Calculated properties

Au5 Mn1 Zn4 (P4/mmm) / r²SCAN / cell volume per atom 15.8 Å3/atom
Tl2CeBiSe4 (P2/m) / r2SCAN+rVV10 / principal EFG component V$_{zz}$ at the Bi site 6.92 ×10²¹ V/m² / EFG asymmetry (Bi) 0.62 / magnitude of the Bi quadrupole coupling constant 70.6 MHz / highest zero-field quadrupole resonance frequency of the Bi nuclei 11.4 MHz
NbRhCu4 (F-43m) / r²SCAN / incompressibility 206 GPa
Ag1 Rb3 (P2$_1$/m), (001)-oriented surface / r²SCAN / workfunction 2.02 eV
Ca2LaNi (P4mm) / GGA-PBEsol / lowest q = 0 optical phonon frequency ν$_{opt}$ (minus sign if imaginary) 61.62 cm-1 / phonon-limited in-plane resistivity ρ$_{ab}$ at 300 K 40.81 μΩ-cm / c-axis electron-phonon resistivity at 300 K 86.67 μΩ-cm / electron-phonon coupling constant λ 0.352 / 300 K electron mean free path 4.757 nm
Li6 O7 Pu2 (P-1) / HSE06 / computed minimum direct energy gap 3.16 eV
Ba1 Ge1 Li2 S4 (I-42m) / r²SCAN / electron effective mass in the ab plane 0.50 mₑ / electron effective mass along the c axis 0.40 mₑ
Ag1 Sr1 Zn1 (Imm2) / r²SCAN / electron-phonon coupling constant λ 0.386 / 300 K electron mean free path 6.986 nm
Se3 Ta1 (P2$_1$/m) / r2SCAN+SOC (remark: The undoped crystal's own electrons and holes change the coefficient by 10 μV/K or more up to 10²⁰ per cm³ at 300 K, up to 10²¹ at 600 K and up to 10²¹ at 900 K, and the second set's often at heavier doping and lower temperature too. Those values hang on the overlap, and on giving electrons and holes the same relaxation time. r2SCAN can close a real gap. HSE06 gives these bands no gap) / intrinsic thermopower along the most conductive direction at 300 K 22 μV/K / intrinsic thermopower along the most conductive direction at 600 K 9 μV/K / intrinsic thermopower along the most conductive direction at 900 K -3 μV/K / Seebeck coeff. (intrinsic, 2nd most conductive direction, 300 K) 38 μV/K / Seebeck coeff. (intrinsic, 2nd most conductive direction, 600 K) 65 μV/K / Seebeck coeff. (intrinsic, 2nd most conductive direction, 900 K) 65 μV/K
Nb1 O4 Rh1 (P2/c) / GGA-PBEsol (remark: without LO-TO splitting) / highest Γ-point phonon frequency 752 cm-1
Hg1 Se1 Te2 Zn2 (Imm2) / HSE06 / computed electronic band gap 1.06 eV
As2 B4 N1 P1 (P-4m2) / AM05 (remark: doubtful: the gap is so narrow that the bands may be inverted) / conduction-band effective mass 0.29 mₑ
Al3 Cd9 Mn2 (C2) / r²SCAN / average distance from Al to its 11 nearest neighbors 3.025 angstrom / average distance from Cd to its 11 nearest neighbors 3.061 angstrom
Ag1 Au1 C2 Ir2 Lu4 (I4/mmm), +2.25% shear strain between [100] and [001] / vdW-DF-C09 / DOS near E$_F$ (about ±0.2 eV) 0.275 states/eV per atom
Al24 B7 N32 Ni1 (P1) / r²SCAN / ρ 3.28 g/cm³ / formation energy with respect to competing phases 218 meV per atom / cohesion energy 5.80 eV per atom
Sr2Pd4GaGe3 (P-4m2) / r²SCAN / shear modulus G 30.1 GPa / Young modulus 81.3 GPa / Poisson's coefficient ν 0.35 / ρ 7.47 g/cm³ / bulk modulus 91.6 GPa / A$_U$ 0.83